Calculated properties

formula & symmetry & system & functional & result \\
\hline
CeCoOs & No. 74 & - & DFT (r2SCAN) & plasma frequency 3.03 eV; rms Fermi velocity 2.35 ×10⁵ m/s; resistivity times mean free path 14.3 ×10⁻¹⁶ Ω m²; lowest plasma frequency 2.33 eV; highest plasma frequency 3.92 eV; resistivity times mean free path along best axis 9.77 ×10⁻¹⁶ Ω m² \\
Lu4C7 & P21/c & - & DFT (r2SCAN) & states at the Fermi level per eV per atom of its element (Lu 5d) 0.023; states at the Fermi level per eV per atom of its element (Lu 4f) 0.001; states at the Fermi level per eV per atom of its element (C 2p) 0.018 \\
CsGeRbS2Se & No. 12 & - & r2SCAN+rVV10 & field gradient Vzz (Se) 39.2 ×10²¹ V/m²; field gradient's asymmetry (Se) 0.09 \\
LaMg6Sr & No. 38 & - & DFT (r2SCAN) & interband ε2 (0.5 eV) 99; interband ε2 (0.75 eV) 50; interband ε2 (1 eV) 35; interband ε2 (1.25 eV) 28; interband ε2 (1.5 eV) 21; interband ε2 (2 eV) 13 \\
K2PbPuTe4 & P2/m & - & r2SCAN+rVV10 & electrons per atom (filled shells, K 3p) 6.0; band centre from the valence band top (filled shells, K 3p) -13.75 eV; electrons per atom (filled shells, Pb 6s) 1.9; band centre from the valence band top (filled shells, Pb 6s) -6.97 eV; electrons per atom (filled shells, Pb 6p) 1.8; electrons per atom (filled shells, Pu 6d) 2.3 \\
AlCo2Nb2Sb & No. 122 & - & r2SCAN + spin-orbit coupling & valence spin splitting 0.00 meV; conduction spin splitting 0.00 meV \\
Sb2O3 (antimony(III) oxide) & No. 56 & n-type conduction & r2SCAN + spin-orbit coupling & Seebeck coefficient at 600 K (doping 1e+18 per cm³) -574 μV/K; Seebeck coefficient at 600 K (doping 1e+19 per cm³) -377 μV/K; Seebeck coefficient at 600 K (doping 1e+20 per cm³) -190 μV/K; Seebeck coefficient at 600 K (doping 1e+21 per cm³) -66 μV/K \\
B8Ni & No. 2 & - & DFT (r2SCAN) & density 3.49 g/cm³; energy above competing phases 79 meV/atom; cohesive energy 6.00 eV/atom; states at Fermi level 0.10 per eV per atom \\